When orthorhombic ZrTiC (Imma, no. 74) is calculated with r2SCAN with the coupling to phonons, the electronic heat capacity coefficient γel (r2SCAN functional) is 2.68 mJ/(mol K²). When YRe2SiC (Pnma) is calculated with r2SCAN with the coupling to phonons, the electronic heat capacity coefficient γel (r2SCAN functional) is 5.08 mJ/(mol K²). We ran r2SCAN with the coupling to phonons on tetragonal La2Rh3PdGe4 (P-4m2, no. 115) and found that its electronic heat capacity coefficient γel (r2SCAN functional) is 41.11 mJ/(mol K²). We ran r2SCAN with the coupling to phonons on tetragonal Nd9Th (P4/m, no. 83) and found that its electronic heat capacity coefficient γel (r2SCAN functional) is 61.86 mJ/(mol K²). We ran r2SCAN with the coupling to phonons on Er2Cu2In (P4/mbm) and found that its electronic heat capacity coefficient γel (r2SCAN functional) is 14.68 mJ/(mol K²).